Formula & Symmetry & Theory & Remark & Formation enthalpy [eV per atom] \\
\hline
K2AgVS4 & Fddd & optB86b-vdW & - & -1.01 \\
TlCuTc$_{2}$O$_{8}$ & C2/m, no. 12 & r2SCAN meta-GGA & - & -1.37 \\
Si$_{2}$BP & Pna2$_{1}$, no. 33 & HSE06 hybrid DFT & - & -0.19 \\
Tl$_{2}$TmInBr$_{6}$ & R3, no. 146 & r²SCAN+rVV10 & - & -1.35 \\
CsCdP & P4/nmm, no. 129 & DFT (PBEsol) & - & -0.37 \\
LiEu2(CN2)Br3 & Fd-3m & r2SCAN meta-GGA & - & -1.62 \\
Na$_{2}$AgAuSe$_{2}$ & P$\bar{6}$m2, no. 187 & PET-OMat-S (machine-learned potential) & - & -0.57 \\
Hf2ZrPt2 & P4/mbm & r2SCAN meta-GGA & - & -0.93 \\
MgZn$_{3}$Ga & P2$_{1}$/m, no. 11 & r2SCAN meta-GGA & - & -0.03 \\
Mg$_{12}$Be$_{12}$Al$_{3}$Si$_{22}$P$_{47}$ & P1, no. 1 & LAK & - & -0.43 \\
Ti4MnAg3 & P4/mmm & MACE-MPA-0 (machine-learned potential) & - & -0.03 \\
Ti$_{2}$TaRe$_{3}$ & P4/mmm, no. 123 & r2SCAN meta-GGA & - & -0.48 \\
SrBi2ZrO6 & R3 & DFT (PBEsol) & - & -2.24 \\
RbPuS4 & P4/nbm & r2SCAN meta-GGA & - & -1.33 \\
ErFeC$_{2}$ & Amm2, no. 38 & r2SCAN meta-GGA & - & -0.31 \\
Zr4AsSe5 & C2/m & r²SCAN+SOC & doubtful: it includes the strain energy of another functional's geometry & -1.51 \\